{"formula": "Al2O7W2", "sg": "C2/m", "xc": "MACE-MPA-0 (machine-learned potential)", "remark": "doubtful: it relaxed to a cell whose proportions differ from the given one's by over 8%", "volume of the unit cell (22 atoms) [Å³]": 263.6}
{"formula": "In2SSiTe2", "sg": "P3m1", "xc": "HSE06 hybrid DFT", "volume of the unit cell (6 atoms) [Å³]": 161.3, "volume per atom [Å³]": 26.89}
{"formula": "ordered Mg0.5Zn0.5S0.5Se0.5", "sg": "P3m1", "xc": "rSCAN", "volume of the unit cell [Å³]": 181.3, "number of atoms in the cell": 8, "volume per atom [Å³]": 22.66}
{"formula": "Ba2O6PbS", "sg": "Cmc2_1", "xc": "r2SCAN meta-GGA", "volume of the unit cell [Å³]": 776.0, "number of formula units Z": 4, "volume per atom [Å³]": 19.40}
{"formula": "MgSc3Tc15VZr4", "sg": "P3m1", "xc": "DFT (PBEsol)", "volume of the unit cell (24 atoms) [Å³]": 393.6, "volume per atom [Å³]": 16.40}
{"formula": "B2F2O3Pb", "sg": "P31m", "xc": "r2SCAN meta-GGA", "volume of the unit cell [Å³]": 83.68, "number of atoms in the cell": 8}
{"formula": "Ni6SnSb", "sg": "Pmm2", "xc": "r2SCAN meta-GGA", "volume of the unit cell (Z = 1) [Å³]": 100.2}
{"formula": "half-Heusler NbCoSb", "sg": "F-43m", "xc": "r2SCAN meta-GGA", "volume of the unit cell (12 atoms) [Å³]": 210.4, "volume per atom [Å³]": 17.53}
{"formula": "O3SeSr", "sg": "P2_1/c", "xc": "r2SCAN meta-GGA", "volume of the unit cell [Å³]": 320.0, "number of atoms in the cell": 20, "volume per atom [Å³]": 16.00}
{"formula": "AlAsIn3P3", "sg": "Pmm2", "xc": "rev-vdW-DF2", "volume of the unit cell [Å³]": 204.8, "number of formula units Z": 1}
{"formula": "CdHg2S4Zn", "sg": "P3m1", "xc": "DFT (PBEsol)", "volume of the unit cell [Å³]": 188.8, "number of formula units Z": 1, "volume per atom [Å³]": 23.61}
{"formula": "alpha-cristobalite O2Si", "xc": "DFT (PBE)", "volume of the unit cell [Å³]": 169.9, "number of atoms in the cell": 12}
{"formula": "BiO6Y3", "sg": "Ia-3", "xc": "DFT (PBEsol)", "volume of the unit cell (Z = 8) [Å³]": 1217, "volume per atom [Å³]": 15.21}
{"formula": "Au2Cd3K", "sg": "P6/mmm", "xc": "r2SCAN meta-GGA", "volume of the unit cell [Å³]": 148.3, "number of atoms in the cell": 6}
{"formula": "Pb3Pt3STe5", "sg": "Cm", "xc": "PET-OMat-S (machine-learned potential)", "volume of the unit cell (24 atoms) [Å³]": 722.4}
{"formula": "CoFeZr2", "sg": "P4/mmm", "xc": "EAM (force field)", "volume of the unit cell [Å³]": 63.38, "number of atoms in the cell": 4}
{"formula": "MnO", "sg": "Cmc2_1", "xc": "HSE12s", "remark": "doubtful: it relaxed to a cell whose proportions differ from the given one's by over 8%", "volume of the unit cell (Z = 4) [Å³]": 106.1}
{"formula": "AuCsO5Te", "sg": "C2/m", "xc": "r2SCAN meta-GGA", "volume of the unit cell (32 atoms) [Å³]": 764.5}
{"formula": "IrLiNi2", "sg": "Cmmm", "xc": "r2SCAN meta-GGA", "volume of the unit cell (8 atoms) [Å³]": 93.60}
{"formula": "CuFe3Pt4", "sg": "P4/mmm", "xc": "r2SCAN meta-GGA", "volume of the unit cell [Å³]": 110.3, "number of atoms in the cell": 8}
{"formula": "AuBiSn2", "sg": "P4/mmm", "xc": "PET-OMat-S (machine-learned potential)", "volume of the unit cell [Å³]": 104.1, "number of atoms in the cell": 4}
{"formula": "Er4HgSe11Sn4", "sg": "C2/m", "xc": "DFT (PBEsol)", "volume of the unit cell (40 atoms) [Å³]": 1043, "volume per atom [Å³]": 26.07}
{"formula": "ordered KCaAs0.25P0.75", "sg": "I4mm", "xc": "HSE06 hybrid DFT", "volume of the unit cell (24 atoms) [Å³]": 768.4}
{"formula": "I6K2Pt", "sg": "Fm-3m", "xc": "DFT (PBEsol)", "volume of the unit cell (Z = 4) [Å³]": 1353}